Simulation summary

Cd2 Mn3 O8 [C2/m] (at 300 K) was studied in r2SCAN+U, where its cubic forces at classical thermal displacements percent of harmonic equals 14, its four phonon percent of heat carrying phonons scattering equals 5 and its tunnelling percent of conductivity equals 3.